At the MGGAC level, CsLuZnF6 (P312) (remark: doubtful) shows a direction-averaged hole mass mh (harmonic mean) of 9.270 m_e. According to r²SCAN, Mg3ZnCd2Cl6 (C2/m) (remark: doubtful: it relaxed to a cell whose proportions differ from the given one's by over 8%) has a direction-averaged hole mass mh (harmonic mean) of 0.292 m_e and an enthalpy of mixing ΔH_mix from the R-3m end members MgCdCl2 and MgZnCl2 of -0.421 meV per atom.